Q: What does Ziman's formula (on r²SCAN's electron-phonon coupling, with PBEsol's spin-orbit correction) give for the Ta-V-Ru compound Ta3VRu2 (space group Cmmm, orthorhombic)?
A: The (1/ρ)(dρ/dT) of the phonon-limited resistivity at 300 K in r2SCAN with any SOC correction is 0.378 % per K.

Task: estimate the Ziman's formula (on r²SCAN's electron-phonon coupling, with PBEsol's spin-orbit correction) result for ScSiTe (space group P-3m1, trigonal) (spin-orbit: if heavy).
Answer: (1/ρ)(dρ/dT) of the phonon-limited resistivity at 300 K in r2SCAN with any SOC correction 0.380 % per K

Q: What does Ziman's formula (on r²SCAN's electron-phonon coupling, with PBEsol's spin-orbit correction) give for HfZrOs2 (space group P4/mmm)?
A: The (1/ρ)(dρ/dT) of the phonon-limited resistivity at 300 K in r2SCAN with any SOC correction is 0.368 % per K.

Task: estimate the Ziman's formula (on r²SCAN's electron-phonon coupling, with PBEsol's spin-orbit correction) result for hafnium tin boride (Hf2SnB) (space group P6_3/mmc, hexagonal) (spin-orbit: if heavy).
Answer: (1/ρ)(dρ/dT) of the phonon-limited resistivity at 300 K in r2SCAN with any SOC correction 0.371 % per K